First-principles data

According to r2SCAN+rVV10, AgCuS2 (I-42d) has a cell volume V of 310.6 Å³ and a number of formula units Z of 4.
At the DFT-r2SCAN level, Be4Zn3B12 (Pm-3n) shows a cell volume V (Z = 2) of 356.4 Å³.
At the GFN1-xTB (tight binding) level, graphite (C) (P6_3/mmc) shows a cell volume V (4 atoms) of 34.21 Å³ and a volume per atom of 8.554 Å³.
According to r2SCAN+rVV10, Ti4NbTe8 (C2/m) has a cell volume V of 678.3 Å³ and a number of formula units Z of 2.
At the OFR2 level, Sr2CuZn (R3m) shows a cell volume V (hexagonal axes) of 381.7 Å³ and a number of formula units Z of 3.
According to WC, SrMgPdGe2 (I-4m2) has a cell volume V of 206.7 Å³ and a number of formula units Z of 2.
According to PET-MAD-S 1.6 (machine-learned potential), CuO (P3m1) has a cell volume V (10 atoms) of 111.8 Å³.
According to DFT (LDA), CoW (Pm-3m) (remark: not the ground state; doubtful) has a cell volume V of 25.24 Å³ and a number of formula units Z of 1.
At the DFT (LDA) level, rock-salt CsCl (Fm-3m) shows a cell volume V of 306.7 Å³, a number of atoms in the cell of 8 and a volume per atom of 38.33 Å³.
At the rev-vdW-DF2 level, BN (Fmm2) shows a cell volume V of 71.58 Å³, a number of formula units Z of 4 and a volume per atom of 8.947 Å³.
According to r2SCAN+SOC, Hf3ZrGe4Sb4 (I4mm) has a cell volume V (24 atoms) of 499.7 Å³.
At the DFT-r2SCAN level, Ba2NiCoO6 (R-3m) shows a cell volume V (hexagonal axes) of 755.4 Å³ and a number of atoms in the cell of 60.
At the optPBE-vdW level, LaC8 (P6/mmm) shows a cell volume V of 103.4 Å³, a number of formula units Z of 1 and a volume per atom of 11.49 Å³.
At the DFT-PBEsol level, Mg4Bi2AsPO12 (Amm2) shows a cell volume V (Z = 2) of 508.6 Å³ and a volume per atom of 12.71 Å³.
According to r2SCAN+D3(BJ)-ATM, BaSrHf2O6 (R3) has a cell volume V (hexagonal axes, 30 atoms) of 459.5 Å³.
At the PET-OMat-S (machine-learned potential) level, Y2O2Te (I4/mmm) shows a cell volume V (10 atoms) of 193.7 Å³ and a volume per atom of 19.37 Å³.
At the DFT-HSE06 level, Ca2Mg5Si8O22(OH)2 (C2/m) shows a cell volume V (Z = 2) of 916.8 Å³.
At the MACE-MPA-0 (machine-learned potential) level, Li2NaTaS4 (P-42m) shows a cell volume V (8 atoms) of 259.3 Å³.
According to DFT-PBEsol, ScCoTe (F-43m) has a cell volume V (Z = 4) of 213.4 Å³.
According to DFT-r2SCAN, Ca2Mn2C3 (C2/m) has a cell volume V (14 atoms) of 184.5 Å³ and a volume per atom of 13.18 Å³.
At the DFT-PBE level, CdHg2Zn3Se6 (Cm) shows a cell volume V of 643.5 Å³ and a number of atoms in the cell of 24.
According to DFT-PBEsol, wurtzite MgTe has a cell volume V (4 atoms) of 133.3 Å³.
According to DFT-r2SCAN, Pb2GeHgTe4 (Cmmm) has a cell volume V (Z = 2) of 503.6 Å³ and a volume per atom of 31.47 Å³.
According to DFT-PBEsol, Li6BaZn2 (P4/mmm) has a cell volume V of 198.0 Å³, a number of atoms in the cell of 9 and a volume per atom of 22.00 Å³.
According to DFT-r2SCAN, TaNb3BiN3 (Cm) has a cell volume V of 241.9 Å³, a number of atoms in the cell of 16 and a volume per atom of 15.12 Å³.
At the PET-OMAD-S (machine-learned potential) level, Sn2Cd4Se3Te3 (P3m1) shows a cell volume V (12 atoms) of 406.2 Å³.
According to PBE+U, CoOsO4 (C2/m) has a cell volume V of 259.7 Å³ and a number of atoms in the cell of 24.
According to DFT-r2SCAN, Sr3Ga4Si2 (C2/m) has a cell volume V of 440.6 Å³ and a number of formula units Z of 2.
At the PET-OMAD-S+D3(BJ) (machine-learned potential) level, Hf2SnSSe5 (P3m1) shows a cell volume V (9 atoms) of 204.3 Å³.
According to DFT-r2SCAN, ZrMoSi4 (P2) has a cell volume V (18 atoms) of 267.3 Å³.
At the r2SCAN+D3(BJ)-ATM level, TeSe3 (P3_121) (remark: doubtful: it relaxed to a cell whose proportions differ from the given one's by over 8%) shows a cell volume V of 354.3 Å³ and a number of atoms in the cell of 12.
At the DFT-r2SCAN level, Fe7Al2 (P-3m1) shows a cell volume V (Z = 1) of 108.5 Å³.